Calculated properties

In2ClF (P21/m)
functional: r²SCAN+rVV10
mh* (9° from a*): 0.28 m₀
hole effective mass at 9 degrees from the crystallographic c direction: 0.39 m₀
hole mass along the b-axis: 0.68 m₀

MnAl2TiO6 (R3)
functional: r²SCAN+U
valence-band hole effective mass within the ab plane: 5.5 m₀

Ba5P2OSe (Cmc21)
functional: r²SCAN+rVV10
m*h,a: 0.47 m₀
effective mass of holes in the c direction: 0.84 m₀
hole mass along the b-axis: 1.5 m₀

TiSnCl6 (C2/m)
functional: r²SCAN+rVV10
effective mass of holes in a direction inclined at 3° to [101]: 0.21 m₀
effective mass of holes in a direction inclined at 4° to [10−1]: 0.38 m₀

CaLaCrSnO6 (Pc)
functional: r²SCAN+U
hole mass along the b-axis: 2.9 m₀
hole mass 5° off the a-axis: 2.9 m₀
valence-band hole effective mass at an angle of 5° to the reciprocal axis c*: 3.7 m₀

TlCuNpSe3 (Cmcm)
functional: r²SCAN+rVV10
hole mass along the b-axis: 0.78 m₀
m*h,a: 0.99 m₀
effective mass of holes in the c direction: 2.5 m₀

C8H10F2N6O3 (P-1)
functional: r²SCAN+rVV10
effective mass of holes in a direction inclined at 7° to [110]: 11 m₀
effective mass of holes in a direction inclined at 29° to [1−10]: 15 m₀
valence-band hole effective mass at an angle of 17° to the reciprocal axis c*: 28 m₀

Ca3ZnAl4O10 (Pca21)
functional: DFT-r2SCAN
effective mass of holes in the c direction: 2.9 m₀
hole mass along the b-axis: 24 m₀

NpHBr6 (C2/m)
functional: r²SCAN+rVV10
effective mass of holes in a direction inclined at 10° to [101]: 1.2 m₀
hole mass along the b-axis: 2.2 m₀
effective mass of holes in a direction inclined at 10° to [10−1]: 12 m₀

barium calcium tungstate (Ba2CaWO6) (R-3)
functional: DFT-r2SCAN
valence-band hole effective mass within the ab plane: 3.1 m₀
effective mass of holes in the c direction: 3.3 m₀

kieserite-type MgSeO4·H2O (C2/c)
functional: DFT-r2SCAN
effective mass of holes in a direction inclined at 3° to [10−1]: 3.0 m₀
hole mass along the b-axis: 4.5 m₀
effective mass of holes in a direction inclined at 3° to [101]: 6.2 m₀

In3CrF6 (R-3)
functional: r²SCAN+U
valence-band hole effective mass within the ab plane: 0.66 m₀
effective mass of holes in the c direction: 1.3 m₀

KTlSeO3 (P-3m1)
functional: DFT-r2SCAN
valence-band hole effective mass within the ab plane: 11 m₀
effective mass of holes in the c direction: 0.57 m₀

orthorhombic FeAlO3
functional: r²SCAN+U
effective mass of holes in the c direction: 2.3 m₀
hole mass along the b-axis: 4.0 m₀
m*h,a: 5.1 m₀

Ba2Ce3Se8 (C2/m)
functional: r²SCAN+rVV10
hole mass 13° off the a-axis: 1.8 m₀
hole mass along the b-axis: 1.9 m₀
valence-band hole effective mass at an angle of 13° to the reciprocal axis c*: 5.5 m₀

Sr2TiWO6 (P-1)
functional: r²SCAN+U
effective mass of holes in a direction inclined at 7° to [1−10]: 2.3 m₀
valence-band hole effective mass at an angle of 4° to the reciprocal axis c*: 3.1 m₀
effective mass of holes in a direction inclined at 8° to [110]: 4.0 m₀

La2Ta2O7F2 (C2/m)
functional: DFT-r2SCAN
hole mass along the b-axis: 1.2 m₀
m*h,a: 2.8 m₀

Ba2MnScS5 (Cmc21)
functional: r²SCAN+rVV10
m*h,a: 1.9 m₀
effective mass of holes in the c direction: 15 m₀
hole mass along the b-axis: 26 m₀

FrGdCdTe3 (Cmcm)
functional: r²SCAN+rVV10
m*h,a: 0.25 m₀
effective mass of holes in the c direction: 1.2 m₀
hole mass along the b-axis: 2.8 m₀

Ba6Nb2O11 (P1)
functional: DFT-r2SCAN
hole effective mass mh* at 27° from [010]: 5.6 m₀
mh* (28° from a*): 9.6 m₀

CsZnVP6O18 (P1)
functional: r²SCAN+U
hole mass 12° off the a-axis: 11 m₀
effective mass of holes in a direction inclined at 5° to [111]: 38 m₀

K3Al2Sb3 (Cmcm)
functional: r²SCAN+rVV10
effective mass of holes in the c direction: 0.29 m₀
hole mass along the b-axis: 1.1 m₀
m*h,a: 2.9 m₀

CuScSnTe3 (Cmcm)
functional: r²SCAN+rVV10
m*h,a: 0.20 m₀
hole mass along the b-axis: 0.71 m₀
effective mass of holes in the c direction: 0.80 m₀

Ba3SnS5 (I4/mcm)
functional: r²SCAN+rVV10
valence-band hole effective mass within the ab plane: 1.2 m₀
effective mass of holes in the c direction: 0.64 m₀